DFT results

TaWCN (No. 6) by r²SCAN => conventional cell volume 85.05 Å³, number of formula units Z 2
TiZrTe4 (P2/m) by rev-vdW-DF2 => conventional cell volume 168.9 Å³, number of atoms in the cell 6, volume per atom 28.14 Å³
NaP3 (No. 166) by LDA => cell volume V (hexagonal axes, 12 atoms) 336.9 Å³, volume per atom 28.08 Å³
CrFeRh14 (No. 123) by r²SCAN => cell volume V 217.9 Å³, number of formula units Z 1, volume per atom 13.62 Å³
Y3Zr7Pt6 (No. 189) by r²SCAN => volume of the unit cell 333.9 Å³, number of formula units Z 1, volume per atom 20.87 Å³
Y3Mn3Ga2B (P-62m) by r²SCAN => volume of the conventional unit cell 171.3 Å³, number of atoms in the cell 9
BeAlVO4 (No. 62) by r²SCAN => volume of the conventional unit cell 242.8 Å³, number of atoms in the cell 28
Pd3AlPb2Cl2 (No. 44) by rev-vdW-DF2 => unit cell volume 362.5 Å³, number of atoms in the cell 16
CaAu2Cl4 (No. 140) by HSE06 => conventional cell volume (Z = 4) 715.4 Å³, volume per atom 25.55 Å³
W2Re5CN2 (No. 187) by r²SCAN => conventional cell volume 119.8 Å³, number of atoms in the cell 10
Hg3AlF6 (R-3m) by r²SCAN => unit-cell volume (hexagonal axes) 1037 Å³, number of formula units Z 6
Sc8AsSe7 (No. 225) by r²SCAN => cell volume V (64 atoms) 1307 Å³
rocksalt KCl by r2SCAN+D4 => volume of the conventional unit cell 246.4 Å³, number of atoms in the cell 8
CaLaCo2Si4 (No. 38) by HSE12 => unit cell volume 273.0 Å³, number of atoms in the cell 16, volume per atom 17.06 Å³
RbKNaSb (No. 164) by r²SCAN => cell volume V (Z = 2) 316.0 Å³
Hf3Bi (P-3m1) by r2SCAN+rVV10 => unit-cell volume 195.2 Å³, number of atoms in the cell 8
Fe3Ga2 (No. 166) by r²SCAN => unit-cell volume (hexagonal axes, Z = 6) 410.4 Å³
HgBeS2 (No. 160) by PET-OMAD-S (machine-learned potential) => volume of the unit cell (hexagonal axes, Z = 3) 229.5 Å³
Zn2SeTe (No. 115) by MACE-MPA-0 (machine-learned potential) => unit cell volume 107.0 Å³, number of atoms in the cell 4, volume per atom 26.75 Å³
wurtzite SiGe by SCAN => unit cell volume 85.09 Å³, number of atoms in the cell 4, volume per atom 21.27 Å³
MnCoPdNi5 (No. 123) by PBEsol => unit cell volume (8 atoms) 90.11 Å³
CsAu (Fm-3m) by LDA => unit cell volume (Z = 4) 329.4 Å³
MgCdZnSe3 (P1) by vdW-DF2 => conventional cell volume (Z = 2) 341.1 Å³, volume per atom 28.42 Å³
Mg2TeSe (No. 156) by r2SCAN+rVV10 => unit cell volume (4 atoms) 118.2 Å³
ScGeSb (No. 129) by HISS => volume of the conventional unit cell (6 atoms) 126.4 Å³
GdRuB4 (No. 65) by r²SCAN => cell volume V 247.0 Å³, number of formula units Z 4, volume per atom 10.29 Å³
FeCoSi2 (P4/mmm) by HSE06 => cell volume 41.02 Å³, number of atoms in the cell 4, volume per atom 10.26 Å³
KGaC2O6 (No. 148) by MACE-MPA-0+D3(BJ) (machine-learned potential) => volume of the conventional unit cell (hexagonal axes, Z = 3) 363.5 Å³, volume per atom 12.12 Å³
MnFe3 (No. 51) by PBEsol => unit-cell volume (Z = 2) 86.12 Å³
Sc2PdAl3 (No. 166) by PBEsol => unit cell volume (hexagonal axes, Z = 3) 309.6 Å³, volume per atom 17.20 Å³
Cs2PtAs2 (No. 63) by r²SCAN => conventional cell volume 689.2 Å³, number of atoms in the cell 20, volume per atom 34.46 Å³
SnGe (No. 164) by HSE06 => conventional cell volume (4 atoms) 116.1 Å³, volume per atom 29.02 Å³